Computed values

At the r²SCAN level, Sr2Ag4ZnSn3 (P-4m2) shows a colour CIELAB (L*) of 83, a colour CIELAB (a*) of -4, a colour CIELAB (b*) of 18 and a colour CIELAB (C*) of 18. At the r²SCAN level, CaCu3Ge (Cmcm) shows an electrons per atom (filled shells, Cu 3d) of 9.8, a band centre from the Fermi level (filled shells, Cu 3d) of -3.04 eV, an electrons per atom (filled shells, Ge 4s) of 1.6, a band centre from the Fermi level (filled shells, Ge 4s) of -8.76 eV, an electrons per atom (filled shells, Ge 4p) of 3.7 and a band centre from the Fermi level (filled shells, Ge 4p) of -2.87 eV. According to r²SCAN, CsCuC2 (P42/mmc) has a mean phonon frequency (Cs) of 50 cm-1, a mean phonon frequency (Cu) of 164 cm-1 and a mean phonon frequency (C) of 624 cm-1. At the EAM (force field) level, Al (Fm-3m) (+3.38% shear strain between [001] and [110]) shows an energy relative to the unstrained cell of 1.878 meV/atom and a shear stress of 1.072 GPa.